{"formula": "NiPd2Sn4", "sg": "R-3m, No. 166", "xc": "DFT-r2SCAN", "energy above hull [meV/atom]": 34, "cohesive energy [eV/atom]": 4.01, "states at Fermi level [per eV per atom]": 0.34, "unenhanced Sommerfeld coefficient [mJ/(mol K²)]": 5.53, "density [g/cm³]": 8.76, "formation energy with spin-orbit coupling [eV/atom]": -0.309}
{"formula": "YPt2Zn2", "sg": "I4/mmm", "xc": "DFT-r2SCAN", "energy above hull [meV/atom]": 18, "cohesive energy [eV/atom]": 4.57, "states at Fermi level [per eV per atom]": 0.40, "unenhanced Sommerfeld coefficient [mJ/(mol K²)]": 4.75, "density [g/cm³]": 11.22, "formation energy with spin-orbit coupling [eV/atom]": -0.863}
{"formula": "TiNbMoAl", "sg": "P4mm, No. 99", "xc": "DFT-r2SCAN", "energy above hull [meV/atom]": 17, "cohesive energy [eV/atom]": 5.40, "states at Fermi level [per eV per atom]": 0.40, "unenhanced Sommerfeld coefficient [mJ/(mol K²)]": 3.76, "density [g/cm³]": 6.67, "observed": "TiNbMoAl (bcc, Im-3m): density 6.5 g/cm³"}
{"formula": "Cr2GaC", "sg": "R3m", "xc": "DFT-r2SCAN", "energy above hull [meV/atom]": 31, "cohesive energy [eV/atom]": 4.43, "states at Fermi level [per eV per atom]": 0.45, "unenhanced Sommerfeld coefficient [mJ/(mol K²)]": 4.20, "density [g/cm³]": 6.76, "observed": "Cr2GaC (Cr2AlC type, P63/mmc): Sommerfeld coefficient 20.248 mJ/(mol K²) (specific heat); Cr2GaC (P63/mmc): density 6.81 g/cm³ (theoretical density from lattice parameters)"}
{"formula": "SrCuGa", "sg": "P213, No. 198", "xc": "DFT-r2SCAN", "energy above hull [meV/atom]": 18, "cohesive energy [eV/atom]": 3.18, "states at Fermi level [per eV per atom]": 0.24, "unenhanced Sommerfeld coefficient [mJ/(mol K²)]": 1.74, "density [g/cm³]": 5.19}
{"formula": "YSc4As5", "sg": "Immm, No. 71", "xc": "DFT-r2SCAN", "energy above hull [meV/atom]": 21, "cohesive energy [eV/atom]": 5.08, "states at Fermi level [per eV per atom]": 0.10, "unenhanced Sommerfeld coefficient [mJ/(mol K²)]": 2.4, "density [g/cm³]": 4.99}
{"formula": "Hf3Zr3CuSb2", "sg": "P-62m", "xc": "DFT-r2SCAN", "energy above hull [meV/atom]": 0.0, "cohesive energy [eV/atom]": 5.58, "states at Fermi level [per eV per atom]": 0.63, "unenhanced Sommerfeld coefficient [mJ/(mol K²)]": 13.32, "density [g/cm³]": 9.73, "formation energy with spin-orbit coupling [eV/atom]": -0.568}
{"formula": "La4SnSbN", "sg": "Cmcm, No. 63", "xc": "r2SCAN+rVV10", "energy above hull [meV/atom]": 68, "cohesive energy [eV/atom]": 5.21, "states at Fermi level [per eV per atom]": 0.47, "unenhanced Sommerfeld coefficient [mJ/(mol K²)]": 7.70, "density [g/cm³]": 6.48, "formation energy with spin-orbit coupling [eV/atom]": -1.215}